Calculated properties

CHGNet 0.3.0 (machine-learned potential) gives bcc Sr a unit-cell volume of 108.0 Å³ and a number of atoms in the cell of 2. MACE-MPA-0+D3(BJ) (machine-learned potential) predicts that Sb₂Se₂Te (Cm) has a unit cell volume of 279.3 Å³ and a number of formula units Z of 2. r²SCAN+rVV10 predicts that Pd₂GeSiSe₂ (Pc) has a volume of the unit cell of 217.2 Å³, a number of formula units Z of 2 and a volume per atom of 18.10 Å³. DFT-LDA gives MnNi₂Si (Fm3̄m) a unit cell volume (Z = 4) of 171.5 Å³ and a volume per atom of 10.72 Å³. DFT (PBEsol) gives Fe₆PdPt₃Ni₄ (P1) a unit-cell volume (Z = 1) of 171.6 Å³. HSE06+D3 predicts that 15R-ZnS has a volume of the conventional unit cell (hexagonal axes) of 577.2 Å³, a number of atoms in the cell of 30 and a volume per atom of 19.24 Å³. r2SCAN meta-GGA gives Li₃Cu₂Zn₄ (P3̄m1) a conventional cell volume of 117.0 Å³ and a number of formula units Z of 1. PBE0 predicts that Zn2Mo3O8 (P63mc) has a cell volume (Z = 2) of 284.4 Å³. r2SCAN meta-GGA predicts that V₂WMn₂ (R3̄m) has a volume of the unit cell (hexagonal axes, 15 atoms) of 188.5 Å³ and a volume per atom of 12.57 Å³. PET-OMat-S+D3(BJ) (machine-learned potential) predicts that SbBr₃ (C2/m) has a unit cell volume of 541.9 Å³, a number of formula units Z of 4 and a volume per atom of 33.87 Å³. r²SCAN+SOC gives In₂BNAs₂ (Cm) a cell volume of 223.3 Å³, a number of formula units Z of 2 and a volume per atom of 18.61 Å³. r²SCAN+rVV10 gives ThAsTe (I4/mmm) a conventional cell volume (Z = 4) of 326.0 Å³.